First-principles data

* monoclinic Sn$_2$S$_3$Se [C2/m]: rev-vdW-DF2 average nearest-neighbor distance at the 6-coordinate Sn site 2.630 Å